Crystal & Space group & System & Functional & Remark & Result \\
\hline
HfNiSi2 & Pmn21 & - & r²SCAN & - & D_calc 8.753 g/cm^3; avg. NN distance rNN 2.440 Å; cell parameter a 3.820 Å; length of lattice vector b 5.666 Å; c 5.143 Å; mean distance between the hafnium site and the 10 closest atoms 2.810 Å \\
ordered HgTe0.75Se0.25 & Pmn21 & CB electrons & r²SCAN + spin-orbit coupling & The undoped crystal's own electrons and holes change the coefficient by 10 μV/K or more up to 10¹⁸ per cm³ at 300 K, up to 10¹⁹ at 600 K and up to 10¹⁹ at 900 K, and the second set's often at heavier doping and lower temperature too. Those values hang on the gap, and on giving electrons and holes the same relaxation time. r2SCAN usually makes a gap too narrow. HSE06 gives these bands no gap & (PF/τ)_max (300 K, abs(S) ≥ 100 μV/K) 1.1 ×10¹⁰ W/(m K² s) \\